Calculated properties

DD-RSH-CAM run on tetragonal CuIn₃P₂Te₂ (P4̄m2), C_P center finished: transition level above valence band (0/-1) = 0.04 eV, transition level below conduction band (0/-1) = 0.93 eV
HSE run on triclinic Ca₂(Se₂O₅)(SeO₃) (P1̄), Caᵢ center (remark: further charges may be stable) finished: transition level above valence band (+2/+1) = 2.20 eV, transition level below conduction band (+2/+1) = 2.73 eV, transition level above valence band (+1/0) = 2.84 eV, transition level below conduction band (+1/0) = 2.09 eV
HSE run on orthorhombic dibismuth triselenide (Pnma), Seᵢ center (remark: further charges may be stable) finished: transition level above valence band (+4/+2) = 0.27 eV, transition level below conduction band (+4/+2) = 1.26 eV, transition level above valence band (+2/0) = 0.72 eV, transition level below conduction band (+2/0) = 0.81 eV, transition level above valence band (0/-2) = 1.34 eV, transition level below conduction band (0/-2) = 0.19 eV
r2SCAN with HSE06 band edges run on tetragonal MgGa₂SiAs₄ (I4̄2m), Li_Mg center (remark: further charges may be stable) finished: transition level above valence band (0/-1) = 0.15 eV, transition level below conduction band (0/-1) = 1.40 eV